According to r²SCAN+U+rVV10, V3MoO6 (R32) has a maximum longitudinal piezoelectric stress coefficient of 0.02 C/m², a maximum longitudinal piezoelectric strain coefficient of 0.054 pC/N, a largest shear piezoelectric strain constant of 0.8 pC/N, a hydrostatic piezoelectric coefficient d_h of 0.0 pC/N and a largest transverse piezoelectric stress coefficient e31,f of a film clamped in plane of 0.10 C/m².
At the r²SCAN with HSE06 band edges level, a N monovacancy (V_N) in Mg2Li2P3O9N (P213) shows a (1-/2-) double acceptor level above the valence band of 5.95 eV, a (1-/2-) double acceptor level below the conduction band of 1.51 eV, a (2-/3-) triple acceptor level above the valence band of 6.05 eV and a (2-/3-) triple acceptor level below the conduction band of 1.40 eV.
According to r²SCAN + SOC, negative charge carriers (e⁻) in Y4Si2O7S3 (I41/amd) has a max. power factor/τ (T = 300 K) of 5.6 ×10¹⁰ W/(m K² s), a max. power factor/τ (T = 600 K) of 9.3 ×10¹⁰ W/(m K² s) and a max. power factor/τ (T = 900 K) of 10 ×10¹⁰ W/(m K² s).
At the r²SCAN+rVV10 level, LiF(100) [Fm-3m] on CdTe(100) [F-43m] shows an interface separation energy of 0.256 J/m², a minimum distance across the interface d_min of 2.50 Å and an interface dipole barrier of -1.02 eV.
At the r2SCAN level, GaLi3Fr2O4 (Ibam) shows an EFG V_zz (Fr) of -10.6 ×10²¹ V/m², a Fr-site field-gradient asymmetry parameter of 0.11, an EFG V_zz (Ga) of 7.95 ×10²¹ V/m², a Ga-site field-gradient asymmetry parameter of 0.01, an absolute value of the nuclear quadrupole coupling constant of gallium of 32.9 MHz and a maximum gallium nuclear quadrupole resonance (NQR) frequency of 16.4 MHz.
At the HSE06 level, interstitial Au in Au3NbTe4 (P-43m) shows a (1+/0) donor level above the valence band of 0.98 eV, a (1+/0) donor level below the conduction band of 0.59 eV, a (0/1-) acceptor level above the valence band of 1.26 eV and a (0/1-) acceptor level below the conduction band of 0.32 eV.
At the r2SCAN level, ThPt2B2C (I4/mmm) shows a 400–700 nm absorption cross section per volume of a sphere in water in the small-particle limit of 16 μm²/μm³ and a 700–1350 nm absorption cross section per volume of a sphere in water in the small-particle limit of 9.3 μm²/μm³.
According to r2SCAN, Ru2YbGe2 (I4/mmm) has an average volume per atom of 18 A^3/atom.
According to r2SCAN, AlGaP2 (R3m) (biaxially strained by +1.5% in the (0001) plane) has a lowest optical phonon frequency at Γ (imaginary shown as negative) of 97.92 1/cm.
At the r2SCAN level, CoCaP (C2/m) shows a mean Bader charge on calcium atoms of 1.39 e, a mean Bader charge on cobalt atoms of -0.33 e and a mean Bader charge on phosphorus atoms of -1.07 e.
At the r2SCAN level, FeIr2 (P-3m1) shows an EFG V_zz (Fe) of -3.82 ×10²¹ V/m² and a Fe-site field-gradient asymmetry parameter of 0.00.
According to r2SCAN, orthorhombic perovskite lanthanum indium oxide has a bulk elastic modulus of 159 GPa.